First-principles data

Crystal  Space group  System  Theory  Remark  Result
orthorhombic Mg2ZnO3  Cmc21, orthorhombic  point defect Li(Zn)  DD-RSH-CAM  further charges may be stable  acceptor ionization energy (0/-1) 2.56 eV; (0/-1) defect level below the bottom of the conduction band 3.73 eV
wurtzite AlN  P63mc, hexagonal  nearest-neighbor S(N)–S(N) pair  DFT-HSE06  -  (+2/+1) defect level above the top of the valence band 4.78 eV; (+2/+1) defect level below the bottom of the conduction band 0.82 eV; (+1/0) defect level above the top of the valence band 5.08 eV; donor ionization energy (+1/0) 0.51 eV; acceptor ionization energy (0/-1) 5.57 eV; (0/-1) defect level below the bottom of the conduction band 0.03 eV
trigonal AlSiSe3  P-31m, trigonal  point defect P(Se)  DFT-HSE06  -  (+1/0) defect level above the top of the valence band 0.45 eV; donor ionization energy (+1/0) 2.06 eV; acceptor ionization energy (0/-1) 0.93 eV; (0/-1) defect level below the bottom of the conduction band 1.58 eV
tetragonal MgAgSb  I-4c2, tetragonal  point defect Sr(Ag), Wyckoff 8e, x = 0.28, y = 0.28, z = 0.25  r2SCAN with HSE06 band edges  further charges may be stable  (+1/0) defect level above the top of the valence band 0.29 eV; donor ionization energy (+1/0) 0.00 eV
orthorhombic ScInS3  Cmc21, orthorhombic  point defect H(i)  r2SCAN+rVV10 with HSE06 band edges  further charges may be stable  (+1/-1) defect level above the top of the valence band 1.91 eV; (+1/-1) defect level below the bottom of the conduction band 0.76 eV
tetragonal YBi(PO4)2  I-4m2, tetragonal  vanadium substitutional on Y  DFT-HSE06  further charges may be stable  (+1/0) defect level above the top of the valence band 0.70 eV; donor ionization energy (+1/0) 5.54 eV; acceptor ionization energy (0/-1) 2.77 eV; (0/-1) defect level below the bottom of the conduction band 3.47 eV; (-1/-4) defect level above the top of the valence band 5.62 eV; (-1/-4) defect level below the bottom of the conduction band 0.63 eV
rhombohedral ordered ZnTe0.5Se0.5  R3m, rhombohedral  point defect H(i)  DD-RSH-CAM  -  (+1/-1) defect level above the top of the valence band 1.11 eV; (+1/-1) defect level below the bottom of the conduction band 0.89 eV
monoclinic Ga2O3  -  nearest-neighbor N(O)–Ti(Ga) pair  DFT-HSE06  N_O–Ti_Ga(+4) may not be converged  (+4/+2) defect level above the top of the valence band 0.55 eV; (+4/+2) defect level below the bottom of the conduction band 3.64 eV
rhombohedral Sc6TeO12  R-3, rhombohedral  point defect C(O), 18f site, fractional coordinates 0.03, 0.19, 0.88  r2SCAN with HSE06 band edges  -  (+4/+3) defect level above the top of the valence band 2.06 eV; (+4/+3) defect level below the bottom of the conduction band 3.35 eV; (+3/+2) defect level above the top of the valence band 2.08 eV; (+3/+2) defect level below the bottom of the conduction band 3.33 eV; (+2/+1) defect level above the top of the valence band 2.61 eV; (+2/+1) defect level below the bottom of the conduction band 2.80 eV
C  Fd-3m  Mg on C's site next to interstitial H  DFT-HSE06  at or just beyond a band edge in HSE06  (+2/+1) defect level above the top of the valence band -0.09 eV; (+2/+1) defect level below the bottom of the conduction band 5.39 eV
amorphous TiO2  -  interstitial O, mean over sites  DFT-r2SCAN  the same calculation in HSE06 failed its lab check; a learned potential made the glass  (+1/0) defect level above the top of the valence band 0.93 eV; acceptor ionization energy (0/-1) 1.77 eV; (-1/-2) defect level above the top of the valence band 1.03 eV; (0/-2) defect level above the top of the valence band 1.40 eV
2H-SiC  P63mc, hexagonal  point defect V(C)  r2SCAN with HSE06 band edges  -  (-1/-2) defect level above the top of the valence band 2.72 eV; (-1/-2) defect level below the bottom of the conduction band 0.44 eV